Calculated properties

Compound & Space group & Case & Functional & Remark & Result \\
\hline
RaLa2CoS5 & I4/mcm & - & r²SCAN & - & hole effective mass mh* in the (001) plane 1.8 mₑ; hole effective mass along c 1.9 mₑ \\
CsCuHfTe3 & Cmcm & (130) surface & r²SCAN & - & surface energy σ 0.27 J/m2 \\
PbAlMn & I4mm & - & LDA & doubtful: it relaxed to a cell whose proportions differ from the given one's by over 8% & wavenumber of the lowest-lying optical phonon at the Brillouin zone centre (negative if imaginary) 59.26 cm⁻¹ \\
GaPtNb6 & I4/mmm & - & r²SCAN & - & perceptual lightness L* 81; a* 0.00; b* value 3; metric chroma C*ab 3 \\
Hf2TcAl & Fm-3m & - & anisotropic Eliashberg theory in r2SCAN & - & superconducting transition temperature from anisotropic Eliashberg theory with the r2SCAN functional 0.0 K \\
SnCaSe2 & P4/mmm & - & r2SCAN+rVV10 & without spin-orbit coupling & calculated E_gap 0.00 eV \\
lithium hexafluoroarsenate (LiAsF6) & R-3 & point defect Li_i & r2SCAN with HSE06 band edges & further charges may be stable & (+1/0) CTL above the VBM 6.42 eV; (+1/0) CTL below the CBM 1.95 eV \\
Cu3TmBa2O6 & P4/mmm & (101) face, outermost layer CuO, subsurface Ba & r²SCAN & 4f levels left out & calculated Eg,surf 0.00 eV \\
IrFeAc2O8 & P-1 & - & HSE06 & - & calculated E_gap 1.32 eV \\
ordered Hg0.75Cd0.25Cl2 & R-3m & - & r2SCAN+rVV10 & - & conduction-band density-of-states effective mass 0.39 mₑ; CB effective density of states at room temperature 6e+18 cm⁻³; splitting between the lowest and second-lowest conduction bands 0.55 eV; hole mass 2.2 mₑ; effective hole mass for density of states calculations 7.9 mₑ; valence-band effective DOS at room temperature 5.5e+20 cm⁻³ \\
MnHgBr5 & P-1 & - & r2SCAN+U+rVV10 & - & magnetisation μ0M 0.23 T \\
AlFeSr2O6 & P4/mmm & T/K = 600 & r2SCAN+U & - & frequency ω at which the normalized cumulative κL of 100 nm grains reaches 50% 117 cm⁻¹; frequency ω at which the normalized cumulative κL of 100 nm grains reaches 90% 397 cm⁻¹ \\
MgCu2SiSeS3 & Cm & T/K = 300 & r²SCAN & - & lattice thermal conductivity (κl) along [100] 5.5 W/m-K; lattice thermal conductivity along the b axis 5.7 W/m-K; c-axis phonon thermal conductivity kph 5.2 W/m-K \\
SrAu2Al5 & Immm & - & r²SCAN & - & superconducting energy gap 0.018 meV; superconducting London penetration depth 47 nm; coherence length ξ 7000 nm; renormalized Sommerfeld coefficient γ0(1 + λep) 6.8 mJ/(K² mol of formula units); DOS at EF summed over both spin channels 0.27 per eV per atom; plasma energy ħω_p 4.9 eV \\
Al2Pd4MgY & R-3m & - & r²SCAN & - & reflectivity (450 nm) 44 %; reflectivity (550 nm) 56 %; reflectivity (633 nm) 76 %; reflectivity (650 nm) 79 % \\
GeNb2O6 & C2/c & - & HSE06 & - & high-frequency dielectric constant 5.50; RI 2.35; birefringence Δn 0.231; below-gap reflectance 0.162; optical polarizability 16.3 Å³ per formula unit \\
Pd2Sr2Si & C2/c & - & HSE06 & - & calculated E_gap 0.00 eV \\
Al3IrLa & I4mm & - & r2SCAN+D3(BJ) & - & enthalpy of formation -0.73 eV atom⁻¹ \\
Na2Mn2Cl7 & C2/m & - & HSE06 & - & calculated E_gap 1.20 eV \\
thallium hexafluoroarsenate (TlAsF6) & R-3m & - & r²SCAN & - & wavenumber of the lowest-lying optical phonon at the Brillouin zone centre (negative if imaginary) -41.82 cm⁻¹; mean high-frequency relative permittivity 2.335; mean long-wavelength refractive index 1.528; ne − no 0.022 \\
SnPd8As2 & C2/m & - & r²SCAN & - & real part of the dielectric constant at a wavelength of 633 nm -5.8; imaginary part of the relative permittivity at 633 nm 19 \\
CsH2F3 & P2_12_12_1 & - & r²SCAN & signs depend on the cell's orientation & piezoelectric coefficient e14 0.02 C/m²; piezoelectric coefficient e25 -0.01 C/m²; piezoelectric coefficient e36 -0.01 C/m² \\
SiC & P3m1 & +3% biaxial strain in the (11-20) plane & Tersoff (force field) & - & wavenumber of the lowest-lying optical phonon at the Brillouin zone centre (negative if imaginary) 189.7 cm⁻¹ \\
AuCsBr4 & P2_1/c & - & r2SCAN+rVV10 & - & average atomic basin volume of cesium from Bader analysis 37.3 Å^3; average atomic basin volume of gold from Bader analysis 24.2 Å^3; average atomic basin volume of bromine from Bader analysis 36.8 Å^3 \\
Sn2ZnCdAs4 & I-4 & - & r2SCAN with spin–orbit coupling & The undoped crystal's own electrons and holes change the coefficient by 10 μV/K or more up to 10¹⁸ per cm³ at 300 K, up to 10¹⁹ at 600 K and up to 10²⁰ at 900 K, and the second set's often at heavier doping and lower temperature too. Those values, of which some even have their sign reversed, hang on the gap, and on giving electrons and holes the same relaxation time. r2SCAN usually makes a gap too narrow. HSE06 gives these bands a gap of 0.45 eV & intrinsic a-axis conductivity normalised by the relaxation time τ at room temperature 0.17 ×10¹⁸ per Ω m s; intrinsic a-axis conductivity normalised by the relaxation time τ at 600 K 0.70 ×10¹⁸ per Ω m s; intrinsic a-axis conductivity normalised by the relaxation time τ at 900 K 1.5 ×10¹⁸ per Ω m s; ratio of c-axis electrical conductivity to relaxation time at room temperature without doping 0.17 ×10¹⁸ per Ω m s; ratio of c-axis electrical conductivity to relaxation time at 600 K without doping 0.68 ×10¹⁸ per Ω m s; ratio of c-axis electrical conductivity to relaxation time at 900 K without doping 1.5 ×10¹⁸ per Ω m s \\
BaCl2(100) deposited on SnO2(110), lattice match 3 & - & - & r2SCAN+rVV10 & - & work of separation 0.875 J/m2; shortest interatomic distance across the interface 2.43 Å; dipole potential step across the interface -0.671 eV \\
Al2Se2S & Imm2 & - & r²SCAN & - & NLO coefficient d_powder 7.92 pm/V; d_max for E(2ω) ∥ E(ω) 11.1 pm/V; Miller δ 0.116 pm/V \\
SnS2O6F2 & P2_1/c & - & r2SCAN+rVV10 & - & O 2p PDOS per atom integrated over occupied states 4.8; VBM-referenced center of mass of the occupied O 2p partial DOS -3.72 eV; F 2p PDOS per atom integrated over occupied states 5.4; VBM-referenced center of mass of the occupied F 2p partial DOS -5.69 eV \\
rhombohedral perovskite potassium niobium oxide & - & point defect H_O, 1 out of 21 & HSE06 & - & calculated largest gap near EF 2.872 eV; calculated electronic gap between occupied and empty levels 0.000 eV \\
Ba2RhTaO6 & Fm-3m & - & PET-MAD-S 1.6 (machine-learned potential) & - & wavenumber of the lowest-lying optical phonon at the Brillouin zone centre (negative if imaginary) 126.3 cm⁻¹; mean phonon thermal conductivity κph at a temperature of 300 K 9.354 W/m-K; average lattice thermal conductivity of the isotopically pure crystal at room temperature 9.393 W/m-K \\
Cu3NiNb2Ti2 & Pmm2 & - & r²SCAN & - & mean nearest-neighbour (NN) distance of niobium for a coordination number of 14 2.894 Å \\
AuRbS2 & P4/mbm & (100) face, 15.3 Å thick film & rev-vdW-DF2 & - & surface EA 4.55 eV \\